DFT results

r2SCAN0 gives CuIn3K2Se6 (C2/c) a unit cell volume of 2807 Å³, a number of formula units Z of 8 and a volume per atom of 29.24 Å³.

r2SCAN+rVV10 gives Se3Sn2Sr (Pmc21) a unit cell volume of 337.6 Å³, a number of formula units Z of 2 and a volume per atom of 28.13 Å³.

MACE-MPA-0+D3(BJ) (machine-learned potential) gives LaY3O4I4 (I4mm) a unit cell volume (24 atoms) of 581.4 Å³ and a volume per atom of 24.23 Å³.

r2SCAN+rVV10 predicts that GeSrTe3 (P21/c) has a unit cell volume (Z = 4) of 719.2 Å³.

DFT (PBEsol) predicts that VO2 (I41/amd) has a unit cell volume (12 atoms) of 128.7 Å³.

PBE+U gives Ba3IrO9V2 (P63/mmc) a unit cell volume of 401.4 Å³ and a number of atoms in the cell of 30.

DFT (r2SCAN) predicts that Ti4WC4N (P63/mmc) has a unit cell volume (Z = 2) of 199.8 Å³ and a volume per atom of 9.990 Å³.

PBEsol+D3 predicts that AlOSr3 (Pm-3m) has a unit cell volume of 131.8 Å³, a number of formula units Z of 1 and a volume per atom of 26.36 Å³.

DFT (r2SCAN) gives SrAgScS3 (P21/m) a unit cell volume of 261.8 Å³, a number of formula units Z of 2 and a volume per atom of 21.82 Å³.

DFT (PBEsol) gives O5SiW (Pmma) a unit cell volume (Z = 2) of 152.7 Å³ and a volume per atom of 10.91 Å³.

DFT (LDA) gives Ga2TeSe (R3m) a unit cell volume (hexagonal axes) of 313.5 Å³ and a number of formula units Z of 3.

r2SCAN+U gives Ce2F12Fr5 (C2/m) a unit cell volume (Z = 2) of 871.7 Å³ and a volume per atom of 22.94 Å³.

DFT (r2SCAN) gives B36ErV17 (P6/mmm) a unit cell volume (54 atoms) of 429.8 Å³ and a volume per atom of 7.960 Å³.

DFT (LDA) predicts that platinum has a unit cell volume of 58.86 Å³ and a number of atoms in the cell of 4.

DFT (r2SCAN) gives Al4CoRuTaTi (Pmm2) a unit cell volume of 120.7 Å³ and a number of formula units Z of 1.

DFT (r2SCAN) predicts that Bi2Li3Tb (P-3m1) has a unit cell volume of 137.4 Å³, a number of formula units Z of 1 and a volume per atom of 22.90 Å³.

TPSS predicts that AlAsInP (P3m1) has a unit cell volume (4 atoms) of 98.41 Å³.

HISS predicts that InGa3P3As (R3m) has a unit cell volume (hexagonal axes) of 524.1 Å³ and a number of formula units Z of 3.

HSE06+D3 gives uvarovite (Ca3Cr2O12Si3) a unit cell volume (Z = 8) of 1688 Å³.

DFT (r2SCAN) predicts that yttrium tetraboride (P4/mbm) has a unit cell volume (Z = 4) of 202.8 Å³.

r2SCAN+D3(BJ)-ATM gives magnesium fluorotitanate (C2/m) a unit cell volume of 212.9 Å³ and a number of atoms in the cell of 16.

DFT (r2SCAN) predicts that Ag3F7Zr (R3m) has a unit cell volume (hexagonal axes) of 464.3 Å³, a number of atoms in the cell of 33 and a volume per atom of 14.07 Å³.

PET-MAD-S 1.6+D3(BJ) (machine-learned potential) predicts that C10H8N2S2 (P21/c) has a unit cell volume of 472.8 Å³ and a number of atoms in the cell of 44.

DFT (PBEsol) predicts that CoNiPtSi6 (Imm2) has a unit cell volume of 246.7 Å³ and a number of formula units Z of 2.